optB86b-vdW gives rocksalt vanadium nitride a net magnetic moment of 0.00 μB per formula unit.
HSE12s gives CCuInTb2 (P4/mmm) (remark: another spin order may be lower) a net magnetic moment of 12.71 μB per formula unit.
DFT-LDA gives WVSe4 (P-6m2) a net magnetic moment of 0.70 μB per formula unit.
DFT (r2SCAN) predicts that Sc4HO3 (Pm-3m) has a net magnetic moment of 1.2 μB per formula unit.
DFT (r2SCAN) predicts that MgSnBi2 (I-42d) has a net magnetic moment of 0.00 μB per formula unit.
r²SCAN+D4 gives ZnCN2 (zinc cyanamide) (R-3m) a net magnetic moment of 0.00 μB per formula unit.
DFT (PBE) gives AgBiSr (P6_3/mmc) a net magnetic moment of 0.00 μB per formula unit.
DFT (PBEsol) predicts that B1 lanthanum phosphide has a net magnetic moment of 0.00 μB per formula unit.
DFT (r2SCAN) gives CsCu5AuP2 (P4/mmm) a net magnetic moment of 0.00 μB per formula unit.
DFT (PBE) gives AuCoCuIn (F-43m) (remark: another spin order may be lower) a net magnetic moment of 0.63 μB per formula unit.
DFT (r2SCAN) gives Cs14O16P4Te3 (P1) a net magnetic moment of 0.00 μB per formula unit.
DFT-LDA predicts that Fe2PdB2 (P4/mbm) (remark: another spin order may be lower) has a net magnetic moment of 3.75 μB per formula unit.
r²SCAN+rVV10 predicts that As4BrNaO6 (C2/m) has a net magnetic moment of 0.00 μB per formula unit.
r²SCAN+U+rVV10 predicts that Ni2Mo3Cl14 (C2/m) has a net magnetic moment of 0.00 μB per formula unit.
revPBE gives Mn3Sn (P6_3/mmc) (remark: other calculations of this phase find no net moment) a net magnetic moment of 4.93 μB per formula unit.
DFT (PBE) gives hexagonal chromium monohydride a net magnetic moment of 0.00 μB per formula unit.
DFT (PBE) gives Cs4EuSi2Te6 (P1) a net magnetic moment of 7.00 μB per formula unit.
DFT (r2SCAN) gives InPd6Po (P4/mmm) a net magnetic moment of 0.00 μB per formula unit.
r²SCAN+rVV10 predicts that BiCaN2U (Cmcm) has a net magnetic moment of 0.00 μB per formula unit.
MS-PBEl gives CrPd6Rh (P4/mmm) (remark: doubtful) a net magnetic moment of 0.00 μB per formula unit.
DFT (PBEsol) predicts that LuPa9 (P4/nmm) has a net magnetic moment of 0.00 μB per formula unit.
r²SCANh predicts that LiNb3O8 (lithium triniobate) (P2_1/c) has a net magnetic moment of 0.00 μB per formula unit.
DFT (r2SCAN) gives Ca6O17P4Sr (R-3m) a net magnetic moment of 0.00 μB per formula unit.
optB86b-vdW gives Cl2Cs3 (R-3m) a net magnetic moment of 0.00 μB per formula unit.